* Pd$_{2}$PtZn (space group P4/mmm): r2SCAN real part ε$_{1}$ of the complex permittivity for 633 nm light -9.2, ε″(633 nm) 17
* Y$_{2}$PdPt$_{9}$ (space group P4/mmm): r2SCAN real part ε$_{1}$ of the complex permittivity for 633 nm light 0.23, ε″(633 nm) 20